Computed values

| formula | symmetry | case | method | result | experiment |
|---|---|---|---|---|---|
| silicon(IV) oxide (SiO2) | No. 5 | -2.4% biaxial strain in the (010) plane | Tersoff (force field) | frequency of the lowest Γ-point optical mode (negative values denote imaginary frequencies) 59.09 cm⁻¹ | - |
| Fr2MoOCl5 | No. 107 | - | HSE06 hybrid DFT | frequency of the lowest Γ-point optical mode (negative values denote imaginary frequencies) 20.71 cm⁻¹ | - |
| 4H-zinc monosulfide | No. 186 | -2% uniaxial strain along [11-20] | r2SCAN meta-GGA | frequency of the lowest Γ-point optical mode (negative values denote imaginary frequencies) 55.93 cm⁻¹; mean high-frequency relative permittivity 5.417; orientationally averaged refractive index in the long-wavelength limit 2.328 | unstrained ZnS (phase not stated): electronic permittivity 5.2, refractive index 2.356 (Ag-activated) |
| spinel trihafnium tetranitride | - | - | DFT (PBEsol) | frequency of the lowest Γ-point optical mode (negative values denote imaginary frequencies) 66.93 cm⁻¹; lattice thermal conductivity at room temperature, averaged over x, y and z 13.21 W m⁻¹ K⁻¹; isotropic average of the lattice thermal conductivity tensor at room temperature in the absence of isotopic disorder 13.27 W m⁻¹ K⁻¹ | - |